* tetragonal Ca2F2FeO2 (I4/mmm): HSE atomic volume 13.1 A^3/atom